With DFT-r2SCAN, we obtain for hexagonal CuPt6CaB2 [No. 191] (remark: elastically unstable) a crystal density of 14.7 g/cc.
With DFT-HSE06, we obtain for Tl2PuGeSe4 [P2/m] a calculated electronic band gap of 0.30 eV.
Calculations on magnesium on the vanadium site in alpha-V2Mg2O7 [No. 14] (site multiplicity 4, Wyckoff letter e, coordinates 0.36 0.74 0.03) with r²SCAN with HSE06 band edges (remark: further charges may be stable) yield a charge-state transition level (2-/3-) under the CBM of 1.25 eV.
Calculations on orthorhombic AlCo2Zr2 [No. 65] with DFT-r2SCAN yield an average on-site plus induced spin moment μs per Co of 0.52 μB.
With DFT-r2SCAN, we obtain for Mn3Co4As [I4/mmm] (remark: metallic, and in good metals electrons carry most of the heat) a κe at room temperature (Wiedemann–Franz, PBEsol) of 28 W/m·K, a bulk modulus divided by modulus of rigidity of 1.85, a longitudinal wave speed cL of 6.43 km/s, a transverse wave speed cT of 3.60 km/s, an average speed of sound of 4.01 km/s, a Debye temp. of 527 K and a minimal lattice thermal conductivity (k_min) of 1.5 W/m·K.
With MACE-MPA-0 (machine-learned potential), we obtain for orthorhombic Hf3SiC [No. 63] (remark: without LO-TO splitting) a highest Γ-point phonon frequency of 509 cm⁻¹.
With DFT-HSE06, we obtain for monoclinic GaZnNaBr4 [No. 11] a calculated electronic band gap of 3.99 eV.
Calculations on gamma'-MoC with PBE0 yield a heat of formation of 0.14 eV per atom. Measurements on MoC (phase not stated) find a formation enthalpy of -28.5 kJ/mol (298.15 K).